Q: What does r2SCAN meta-GGA give for V₄MnSi₃ in I4/mcm, no. 140?
A: The formation energy relative to the convex hull is 6 meV per atom, the E_coh is 5.06 eV per atom, the D(E_F) is 0.56 per eV per atom, the Sommerfeld parameter γ from the bare DOS at E_F is 10.56 mJ/(mol K²) and the density ρ is 5.62 g/cc.

Q: What does r2SCAN meta-GGA give for V₂FeIr₉ in P4/mmm, no. 123?
A: The formation energy relative to the convex hull is 8 meV per atom, the E_coh is 6.91 eV per atom, the D(E_F) is 0.64 per eV per atom, the Sommerfeld parameter γ from the bare DOS at E_F is 18.0 mJ/(mol K²), the density ρ is 18.89 g/cc and the energy of formation including the spin-orbit interaction is -0.399 eV per atom.

Task: estimate the r2SCAN meta-GGA result for Sc11Pd4Al9 in Cmmm.
Answer: formation energy relative to the convex hull 0.0 meV per atom, E_coh 4.55 eV per atom, D(E_F) 0.47 per eV per atom, Sommerfeld parameter γ from the bare DOS at E_F 26.4 mJ/(mol K²) and density ρ 4.26 g/cc

Q: What does r2SCAN meta-GGA give for Pd20Ag3P6 in Fm-3m?
A: The formation energy relative to the convex hull is 0.0 meV per atom, the E_coh is 4.27 eV per atom, the D(E_F) is 0.39 per eV per atom, the Sommerfeld parameter γ from the bare DOS at E_F is 27.0 mJ/(mol K²) and the density ρ is 10.05 g/cc.

Task: estimate the r2SCAN meta-GGA result for V₂Ni in P4₂/mnm, no. 136.
Answer: formation energy relative to the convex hull 2 meV per atom, E_coh 4.85 eV per atom, D(E_F) 1.03 per eV per atom, Sommerfeld parameter γ from the bare DOS at E_F 7.29 mJ/(mol K²) and density ρ 7.29 g/cc

Task: estimate the r2SCAN meta-GGA result for Mg6ZrBi in Amm2.
Answer: formation energy relative to the convex hull 114 meV per atom, E_coh 2.33 eV per atom, D(E_F) 0.34 per eV per atom, Sommerfeld parameter γ from the bare DOS at E_F 6.48 mJ/(mol K²), density ρ 4.03 g/cc and energy of formation including the spin-orbit interaction -0.041 eV per atom

Task: estimate the r2SCAN meta-GGA result for Nb6PtAg in Pm-3.
Answer: formation energy relative to the convex hull 108 meV per atom, E_coh 6.03 eV per atom, D(E_F) 1.15 per eV per atom, Sommerfeld parameter γ from the bare DOS at E_F 21.68 mJ/(mol K²), density ρ 10.18 g/cc and energy of formation including the spin-orbit interaction -0.147 eV per atom

Task: estimate the r2SCAN meta-GGA result for HfVSn in P4/nmm, no. 129.
Answer: formation energy relative to the convex hull 78 meV per atom, E_coh 5.04 eV per atom, D(E_F) 0.48 per eV per atom, Sommerfeld parameter γ from the bare DOS at E_F 3.36 mJ/(mol K²), density ρ 9.89 g/cc and energy of formation including the spin-orbit interaction -0.276 eV per atom

Task: estimate the r2SCAN meta-GGA result for PdCuGa₆ in C2/m, no. 12.
Answer: formation energy relative to the convex hull 57 meV per atom, E_coh 3.28 eV per atom, D(E_F) 0.32 per eV per atom, Sommerfeld parameter γ from the bare DOS at E_F 6.08 mJ/(mol K²) and density ρ 7.25 g/cc

Task: estimate the r2SCAN meta-GGA result for Li₆CrH₈ in Fm3̄m, no. 225.
Answer: formation energy relative to the convex hull 41 meV per atom, E_coh 2.47 eV per atom, D(E_F) 0.10 per eV per atom, Sommerfeld parameter γ from the bare DOS at E_F 3.5 mJ/(mol K²) and density ρ 1.27 g/cc

Task: estimate the r2SCAN meta-GGA result for niobium diboride (NbB2) in I4₁/amd, no. 141.
Answer: formation energy relative to the convex hull 19 meV per atom, E_coh 7.01 eV per atom, D(E_F) 0.33 per eV per atom, Sommerfeld parameter γ from the bare DOS at E_F 2.37 mJ/(mol K²) and density ρ 6.88 g/cc
In experiments on NbB2 (P6/mmm), the Sommerfeld coefficient is 2.331 mJ/(mol K²). In experiments on NbB2 (hexagonal, P6/mmm), the cohesive energy is 7.05 eV per atom (atomization energy from thermochemical data at 298 K) and the density is 6.8 g/cm³ (298 K).

Q: What does r2SCAN meta-GGA give for ordered SrIn₀.₅Al₃.₅ in P4̄m2, no. 115?
A: The formation energy relative to the convex hull is 24 meV per atom, the E_coh is 3.38 eV per atom, the D(E_F) is 0.20 per eV per atom, the Sommerfeld parameter γ from the bare DOS at E_F is 2.35 mJ/(mol K²) and the density ρ is 3.45 g/cc.

Task: estimate the r2SCAN meta-GGA result for Cu3Zn2 in C2/m.
Answer: formation energy relative to the convex hull 8 meV per atom, E_coh 3.01 eV per atom, D(E_F) 0.25 per eV per atom, Sommerfeld parameter γ from the bare DOS at E_F 2.95 mJ/(mol K²) and density ρ 8.72 g/cc

Q: What does r2SCAN meta-GGA give for LaAu₂Ga in P6₃/mmc, no. 194?
A: The formation energy relative to the convex hull is 99 meV per atom, the E_coh is 4.11 eV per atom, the D(E_F) is 0.61 per eV per atom, the Sommerfeld parameter γ from the bare DOS at E_F is 5.80 mJ/(mol K²), the density ρ is 11.17 g/cc and the energy of formation including the spin-orbit interaction is -0.725 eV per atom.

Q: What does r2SCAN meta-GGA give for Au₄InSn₁₂ in Im3̄, no. 204?
A: The formation energy relative to the convex hull is 53 meV per atom, the E_coh is 3.28 eV per atom, the D(E_F) is 0.44 per eV per atom, the Sommerfeld parameter γ from the bare DOS at E_F is 17.5 mJ/(mol K²), the density ρ is 8.60 g/cc and the energy of formation including the spin-orbit interaction is -0.048 eV per atom.

Q: What does r2SCAN meta-GGA give for CaZrB₄ in P6/mmm, no. 191?
A: The formation energy relative to the convex hull is 83 meV per atom, the E_coh is 6.07 eV per atom, the D(E_F) is 0.28 per eV per atom, the Sommerfeld parameter γ from the bare DOS at E_F is 3.90 mJ/(mol K²) and the density ρ is 4.31 g/cc.

Task: estimate the r2SCAN meta-GGA result for MgSi₂₃ in Pm3̄n, no. 223.
Answer: formation energy relative to the convex hull 128 meV per atom, E_coh 4.43 eV per atom, D(E_F) 0.06 per eV per atom, Sommerfeld parameter γ from the bare DOS at E_F 3.1 mJ/(mol K²) and density ρ 2.10 g/cc

Task: estimate the r2SCAN meta-GGA result for Ta4AlC2 in Cmcm.
Answer: formation energy relative to the convex hull 113 meV per atom, E_coh 7.76 eV per atom, D(E_F) 0.35 per eV per atom, Sommerfeld parameter γ from the bare DOS at E_F 5.74 mJ/(mol K²), density ρ 13.33 g/cc and energy of formation including the spin-orbit interaction -0.534 eV per atom

Q: What does r2SCAN meta-GGA give for La3Pt8In in R3m?
A: The formation energy relative to the convex hull is 14 meV per atom, the E_coh is 6.01 eV per atom, the D(E_F) is 0.56 per eV per atom, the Sommerfeld parameter γ from the bare DOS at E_F is 15.8 mJ/(mol K²), the density ρ is 14.79 g/cc and the energy of formation including the spin-orbit interaction is -1.010 eV per atom.

Q: What does r2SCAN meta-GGA give for ScRuPtIn in F-43m?
A: The formation energy relative to the convex hull is 17 meV per atom, the E_coh is 5.35 eV per atom, the D(E_F) is 0.14 per eV per atom, the Sommerfeld parameter γ from the bare DOS at E_F is 1.32 mJ/(mol K²), the density ρ is 11.33 g/cc and the energy of formation including the spin-orbit interaction is -0.740 eV per atom.

Q: What does r2SCAN meta-GGA give for Nb₆RuPt in Pm3̄, no. 200?
A: The formation energy relative to the convex hull is 0.0 meV per atom, the E_coh is 6.69 eV per atom, the D(E_F) is 0.57 per eV per atom, the Sommerfeld parameter γ from the bare DOS at E_F is 10.72 mJ/(mol K²), the density ρ is 10.32 g/cc and the energy of formation including the spin-orbit interaction is -0.371 eV per atom.

Q: What does r2SCAN meta-GGA give for V₄W₂Al₃C₃ in C2/c, no. 15?
A: The formation energy relative to the convex hull is 40 meV per atom, the E_coh is 6.11 eV per atom, the D(E_F) is 0.43 per eV per atom, the Sommerfeld parameter γ from the bare DOS at E_F is 12.1 mJ/(mol K²), the density ρ is 7.75 g/cc and the energy of formation including the spin-orbit interaction is -0.417 eV per atom.

Q: What does r2SCAN meta-GGA give for Nb₂RhPt₉ in P4/mmm, no. 123?
A: The formation energy relative to the convex hull is 65 meV per atom, the E_coh is 6.26 eV per atom, the D(E_F) is 0.62 per eV per atom, the Sommerfeld parameter γ from the bare DOS at E_F is 17.6 mJ/(mol K²), the density ρ is 18.33 g/cc and the energy of formation including the spin-orbit interaction is -0.454 eV per atom.

Task: estimate the r2SCAN meta-GGA result for CrRh2O6 in P42/mnm.
Answer: formation energy relative to the convex hull 0.0 meV per atom, E_coh 4.86 eV per atom, D(E_F) 0.24 per eV per atom, Sommerfeld parameter γ from the bare DOS at E_F 5.04 mJ/(mol K²) and density ρ 6.48 g/cc

Task: estimate the r2SCAN meta-GGA result for LaGeSi in Imma, no. 74.
Answer: formation energy relative to the convex hull 17 meV per atom, E_coh 4.88 eV per atom, D(E_F) 0.47 per eV per atom, Sommerfeld parameter γ from the bare DOS at E_F 3.36 mJ/(mol K²) and density ρ 5.79 g/cc

Task: estimate the r2SCAN meta-GGA result for CaAg₇Zn₅ in Imm2, no. 44.
Answer: formation energy relative to the convex hull 2 meV per atom, E_coh 2.42 eV per atom, D(E_F) 0.31 per eV per atom, Sommerfeld parameter γ from the bare DOS at E_F 9.6 mJ/(mol K²) and density ρ 8.40 g/cc

Q: What does r2SCAN+rVV10 give for Pd2TeSe6 in P-31m?
A: The formation energy relative to the convex hull is 34 meV per atom, the E_coh is 3.25 eV per atom, the D(E_F) is 0.41 per eV per atom, the Sommerfeld parameter γ from the bare DOS at E_F is 8.64 mJ/(mol K²), the density ρ is 7.00 g/cc and the energy of formation including the spin-orbit interaction is -0.184 eV per atom.

Task: estimate the r2SCAN meta-GGA result for RhPd₆Pt in P4/mmm, no. 123.
Answer: formation energy relative to the convex hull 38 meV per atom, E_coh 4.44 eV per atom, D(E_F) 1.24 per eV per atom, Sommerfeld parameter γ from the bare DOS at E_F 23.28 mJ/(mol K²), density ρ 13.05 g/cc and energy of formation including the spin-orbit interaction 0.022 eV per atom

Task: estimate the r2SCAN meta-GGA result for Y4AsPSe2 in P2/m.
Answer: formation energy relative to the convex hull 1 meV per atom, E_coh 5.49 eV per atom, D(E_F) 0.35 per eV per atom, Sommerfeld parameter γ from the bare DOS at E_F 6.56 mJ/(mol K²) and density ρ 5.38 g/cc

Task: estimate the r2SCAN meta-GGA result for Sc2TiCo5Si2 in P4/mbm.
Answer: formation energy relative to the convex hull 98 meV per atom, E_coh 5.07 eV per atom, D(E_F) 0.21 per eV per atom, Sommerfeld parameter γ from the bare DOS at E_F 4.9 mJ/(mol K²) and density ρ 6.06 g/cc

Q: What does r2SCAN meta-GGA give for Nb₅Ge₃B in P6₃/mcm, no. 193?
A: The formation energy relative to the convex hull is 0.0 meV per atom, the E_coh is 6.19 eV per atom, the D(E_F) is 0.49 per eV per atom, the Sommerfeld parameter γ from the bare DOS at E_F is 10.26 mJ/(mol K²) and the density ρ is 8.33 g/cc.

Task: estimate the r2SCAN meta-GGA result for Sc3Al in Pm-3m.
Answer: formation energy relative to the convex hull 35 meV per atom, E_coh 4.18 eV per atom, D(E_F) 0.79 per eV per atom, Sommerfeld parameter γ from the bare DOS at E_F 7.44 mJ/(mol K²) and density ρ 3.07 g/cc